Calculated properties

AuMg3Ba (P21/m, monoclinic); r²SCAN; interband imaginary permittivity ε″ at 0.5 eV 94; interband imaginary permittivity ε″ at 0.75 eV 59; interband imaginary permittivity ε″ at 1 eV 39; interband imaginary permittivity ε″ at 1.25 eV 30; interband imaginary permittivity ε″ at 1.5 eV 23; interband imaginary permittivity ε″ at 2 eV 14
La6C2NCl3 (C2/m, monoclinic); r²SCAN; interband imaginary permittivity ε″ at 3 eV 4.0; interband imaginary permittivity ε″ at 5 eV 5.1
GaNi9Zr2 (P4/mmm, tetragonal); r²SCAN; interband imaginary permittivity ε″ at 0.5 eV 28; interband imaginary permittivity ε″ at 0.75 eV 26; interband imaginary permittivity ε″ at 1 eV 38; interband imaginary permittivity ε″ at 1.25 eV 46; interband imaginary permittivity ε″ at 1.5 eV 53; interband imaginary permittivity ε″ at 2 eV 33
GaVSc2C (P4/mmm, tetragonal); r²SCAN; interband imaginary permittivity ε″ at 0.5 eV 12; interband imaginary permittivity ε″ at 0.75 eV 14; interband imaginary permittivity ε″ at 1 eV 17; interband imaginary permittivity ε″ at 1.25 eV 23; interband imaginary permittivity ε″ at 1.5 eV 23; interband imaginary permittivity ε″ at 2 eV 19
La2Pd4Zn3 (Cmce); r²SCAN; interband imaginary permittivity ε″ at 0.5 eV 76; interband imaginary permittivity ε″ at 0.75 eV 59; interband imaginary permittivity ε″ at 1 eV 39; interband imaginary permittivity ε″ at 1.25 eV 29; interband imaginary permittivity ε″ at 1.5 eV 21; interband imaginary permittivity ε″ at 2 eV 17
Zn2AuSrSi (Imm2, orthorhombic); r²SCAN; interband imaginary permittivity ε″ at 3 eV 11; interband imaginary permittivity ε″ at 5 eV 5.8
SrMgAl2 (Cmcm); r²SCAN; interband imaginary permittivity ε″ at 0.5 eV 58; interband imaginary permittivity ε″ at 0.75 eV 35; interband imaginary permittivity ε″ at 1 eV 38; interband imaginary permittivity ε″ at 1.25 eV 37; interband imaginary permittivity ε″ at 1.5 eV 32; interband imaginary permittivity ε″ at 2 eV 21
NbMoB3 (Cmcm); r²SCAN; interband imaginary permittivity ε″ at 3 eV 13; interband imaginary permittivity ε″ at 5 eV 12
RhHfSc (P4/nmm, tetragonal); r²SCAN; interband imaginary permittivity ε″ at 3 eV 14; interband imaginary permittivity ε″ at 5 eV 10
GaAu2Ag8 (C2/m, monoclinic); r²SCAN; interband imaginary permittivity ε″ at 0.5 eV 113; interband imaginary permittivity ε″ at 0.75 eV 56; interband imaginary permittivity ε″ at 1 eV 28; interband imaginary permittivity ε″ at 1.25 eV 14; interband imaginary permittivity ε″ at 1.5 eV 8.1; interband imaginary permittivity ε″ at 2 eV 4.0
Pt3Nb12Ta (Pmmm, orthorhombic); r²SCAN; interband imaginary permittivity ε″ at 0.5 eV 126; interband imaginary permittivity ε″ at 0.75 eV 84; interband imaginary permittivity ε″ at 1 eV 65; interband imaginary permittivity ε″ at 1.25 eV 59; interband imaginary permittivity ε″ at 1.5 eV 45; interband imaginary permittivity ε″ at 2 eV 35
Fe2GaAl (I4/mmm); r²SCAN; interband imaginary permittivity ε″ at 0.5 eV 37; interband imaginary permittivity ε″ at 0.75 eV 23; interband imaginary permittivity ε″ at 1 eV 25; interband imaginary permittivity ε″ at 1.25 eV 18; interband imaginary permittivity ε″ at 1.5 eV 18; interband imaginary permittivity ε″ at 2 eV 15
In5Th3 (Cmcm, orthorhombic); r²SCAN; interband imaginary permittivity ε″ at 3 eV 12; interband imaginary permittivity ε″ at 5 eV 11
NiMg3Sr (Pm-3m, cubic); r²SCAN; interband imaginary permittivity ε″ at 3 eV 7.8; interband imaginary permittivity ε″ at 5 eV 3.5
IrCr2V8 (C2/m, monoclinic); r²SCAN; interband imaginary permittivity ε″ at 0.5 eV 89; interband imaginary permittivity ε″ at 0.75 eV 66; interband imaginary permittivity ε″ at 1 eV 46; interband imaginary permittivity ε″ at 1.25 eV 42; interband imaginary permittivity ε″ at 1.5 eV 38; interband imaginary permittivity ε″ at 2 eV 30
Rh9WTi2 (P4/mmm, tetragonal); r²SCAN; interband imaginary permittivity ε″ at 3 eV 32; interband imaginary permittivity ε″ at 5 eV 7.4
Ga2PdNiCa (I-4m2, tetragonal); r²SCAN; interband imaginary permittivity ε″ at 0.5 eV 87; interband imaginary permittivity ε″ at 0.75 eV 46; interband imaginary permittivity ε″ at 1 eV 36; interband imaginary permittivity ε″ at 1.25 eV 25; interband imaginary permittivity ε″ at 1.5 eV 23; interband imaginary permittivity ε″ at 2 eV 13
Al8YLa3 (R3m, rhombohedral); r²SCAN; interband imaginary permittivity ε″ at 0.5 eV 64; interband imaginary permittivity ε″ at 0.75 eV 64; interband imaginary permittivity ε″ at 1 eV 48; interband imaginary permittivity ε″ at 1.25 eV 37; interband imaginary permittivity ε″ at 1.5 eV 38; interband imaginary permittivity ε″ at 2 eV 26
Sc3Ir4Sn (R-3m); r²SCAN; interband imaginary permittivity ε″ at 0.5 eV 38; interband imaginary permittivity ε″ at 0.75 eV 37; interband imaginary permittivity ε″ at 1 eV 37; interband imaginary permittivity ε″ at 1.25 eV 37; interband imaginary permittivity ε″ at 1.5 eV 33; interband imaginary permittivity ε″ at 2 eV 16
InCuPd2Sc4 (R-3m, rhombohedral); r²SCAN; interband imaginary permittivity ε″ at 3 eV 7.8; interband imaginary permittivity ε″ at 5 eV 11
W2CaB6 (Immm, orthorhombic); r²SCAN; interband imaginary permittivity ε″ at 3 eV 9.8; interband imaginary permittivity ε″ at 5 eV 11
RhHfSi2 (Cmcm, orthorhombic); r²SCAN; interband imaginary permittivity ε″ at 0.5 eV 61; interband imaginary permittivity ε″ at 0.75 eV 38; interband imaginary permittivity ε″ at 1 eV 24; interband imaginary permittivity ε″ at 1.25 eV 25; interband imaginary permittivity ε″ at 1.5 eV 22; interband imaginary permittivity ε″ at 2 eV 16
Zn2Rh3Sc2 (C2/m, monoclinic); r²SCAN; interband imaginary permittivity ε″ at 3 eV 11; interband imaginary permittivity ε″ at 5 eV 9.9
NbSiAs (P4/nmm); r²SCAN; interband imaginary permittivity ε″ at 0.5 eV 36; interband imaginary permittivity ε″ at 0.75 eV 24; interband imaginary permittivity ε″ at 1 eV 18; interband imaginary permittivity ε″ at 1.25 eV 15; interband imaginary permittivity ε″ at 1.5 eV 13; interband imaginary permittivity ε″ at 2 eV 17
NaPtPb2 (Cmcm); r²SCAN; interband imaginary permittivity ε″ at 3 eV 11; interband imaginary permittivity ε″ at 5 eV 6.6
Al3Pt4ScCa2 (P-4m2, tetragonal); r²SCAN; interband imaginary permittivity ε″ at 3 eV 8.0; interband imaginary permittivity ε″ at 5 eV 6.2
Ga5InLa6 (Immm, orthorhombic); r²SCAN; interband imaginary permittivity ε″ at 3 eV 10; interband imaginary permittivity ε″ at 5 eV 6.9
AlHfRh2 (I4/mmm, tetragonal); r²SCAN; interband imaginary permittivity ε″ at 0.5 eV 12; interband imaginary permittivity ε″ at 0.75 eV 13; interband imaginary permittivity ε″ at 1 eV 15; interband imaginary permittivity ε″ at 1.25 eV 18; interband imaginary permittivity ε″ at 1.5 eV 17; interband imaginary permittivity ε″ at 2 eV 18
Sn6PTe3S2 (C2/m, monoclinic); r²SCAN+rVV10; interband imaginary permittivity ε″ at 3 eV 18; interband imaginary permittivity ε″ at 5 eV 4.4
Au2Sb (C2/m, monoclinic); r²SCAN; interband imaginary permittivity ε″ at 3 eV 10; interband imaginary permittivity ε″ at 5 eV 5.7
TiFe2Sr3O9 (P4/mmm, tetragonal); r²SCAN+U; interband imaginary permittivity ε″ at 3 eV 7.2; interband imaginary permittivity ε″ at 5 eV 3.5
Ta3Nb4Rh (P4/mmm); r²SCAN; interband imaginary permittivity ε″ at 3 eV 16; interband imaginary permittivity ε″ at 5 eV 15